Calculated properties

r2SCAN+D4 gives Li5H3(OH)2 in I4/mmm a unit cell volume (24 atoms) of 187.9 Å³.
DFT (r2SCAN) predicts that Pt₂CaB₂C in I4/mmm has a unit cell volume of 155.2 Å³, a number of atoms in the cell of 12 and a volume per atom of 12.93 Å³.
DFT (PBEsol) gives ZnRu₄Cr₃ in R3̄m a unit cell volume (hexagonal axes, 24 atoms) of 305.9 Å³ and a volume per atom of 12.75 Å³.
EAM (force field) predicts that Co₃Cu₂ in P3̄m1 has a unit cell volume (5 atoms) of 64.52 Å³.
DFT (r2SCAN) gives CePd2Al3 in P6/mmm a unit cell volume of 108.7 Å³, a number of atoms in the cell of 6 and a volume per atom of 18.12 Å³.
r2SCAN+rVV10 predicts that Co₆C₁₃O₁₂S₂ in Cc has a unit cell volume (Z = 4) of 1991 Å³.
DFT (r2SCAN) gives Ruddlesden-Popper Mo₂Sr₃O₇ in I4/mmm a unit cell volume of 323.5 Å³ and a number of formula units Z of 2.
DFT (r2SCAN) predicts that Hf₂C in R3̄m has a unit cell volume (hexagonal axes) of 147.1 Å³ and a number of atoms in the cell of 9.
r2SCAN+U predicts that Cr8Hf7RuF48 in P-1 has a unit cell volume (64 atoms) of 935.0 Å³.
DFT (PBEsol) predicts that Y₅AsSb₄ in I4/mmm has a unit cell volume of 553.9 Å³ and a number of atoms in the cell of 20.
MACE-MPA-0 (machine-learned potential) predicts that SnSc₄PTe₂ in P2/m has a unit cell volume of 191.8 Å³, a number of atoms in the cell of 8 and a volume per atom of 23.97 Å³.
SevenNet-l3i5 (machine-learned potential) gives Zr₂Pb₂N₃F₃ in Pmmm a unit cell volume (Z = 1) of 153.3 Å³ and a volume per atom of 15.33 Å³.
EAM (force field) gives Co₂AgNi in P4/mmm a unit cell volume (Z = 1) of 51.49 Å³ and a volume per atom of 12.87 Å³.
DFT (r2SCAN) gives NaBiS2 in R-3m a unit cell volume (hexagonal axes, 12 atoms) of 286.7 Å³ and a volume per atom of 23.89 Å³.
vdW-DF2 predicts that MnIr3 in P63/mmc (remark: not the ground state) has a unit cell volume (8 atoms) of 120.6 Å³ and a volume per atom of 15.08 Å³.
DFT (r2SCAN) predicts that TiScO in P4/nmm has a unit cell volume of 80.04 Å³ and a number of atoms in the cell of 6.
DFT (r2SCAN) predicts that AuYGe in P6₃mc has a unit cell volume of 125.5 Å³ and a number of formula units Z of 2.
revM06 predicts that Tl₂SeBr₆ in I4/m (remark: doubtful) has a unit cell volume of 566.9 Å³ and a number of formula units Z of 2.
DFT (r2SCAN) gives PbLi₂TeO₆ in R3 a unit cell volume (hexagonal axes, Z = 3) of 327.6 Å³.
SevenNet-l3i5 (machine-learned potential) gives A15 GaNb₃ in Pm3̄n a unit cell volume of 140.5 Å³ and a number of atoms in the cell of 8.
r2SCAN0 gives Mg₂B₆O₁₁ in C2 a unit cell volume of 291.8 Å³, a number of formula units Z of 2 and a volume per atom of 7.680 Å³.
r2SCAN+U predicts that elpasolite-type FeLiK₂F₆ in Fm3̄m has a unit cell volume (40 atoms) of 509.6 Å³.
MACE-MPA-0 (machine-learned potential) gives Ni5Cu2Au2 in Immm a unit cell volume (18 atoms) of 229.3 Å³.
r2SCAN+D3(BJ) gives C₁₄H₂₀AgF₁₂N₂O₂ in P2/c a unit cell volume of 978.6 Å³, a number of atoms in the cell of 102 and a volume per atom of 9.594 Å³.
MACE-MPA-0 (machine-learned potential) gives CuCsBr₃ in I4/mmm a unit cell volume of 661.1 Å³ and a number of atoms in the cell of 20.
PET-OMat-S (machine-learned potential) predicts that VGdO₄ in I4₁/amd has a unit cell volume of 341.8 Å³, a number of formula units Z of 4 and a volume per atom of 14.24 Å³.
DFT (r2SCAN) gives IrZrP in P6̄2m a unit cell volume (9 atoms) of 139.2 Å³ and a volume per atom of 15.47 Å³.
DFT (PBEsol) gives Pt₂RhTa in P4/mmm a unit cell volume of 59.96 Å³ and a number of formula units Z of 1.
DFT (r2SCAN) predicts that Cu₃SrO₄ in Cmmm has a unit cell volume (16 atoms) of 212.5 Å³.
DFT (r2SCAN) gives In₂Au₂Ba in Pnma a unit cell volume (20 atoms) of 525.0 Å³ and a volume per atom of 26.25 Å³.
SevenNet-l3i5+D3(BJ) (machine-learned potential) gives GaIn₃Al₄N₈ in Cm a unit cell volume (32 atoms) of 397.9 Å³ and a volume per atom of 12.44 Å³.
MACE-MPA-0 (machine-learned potential) gives Cd₃MgSeTe₂S in Pm a unit cell volume of 254.3 Å³ and a number of formula units Z of 1.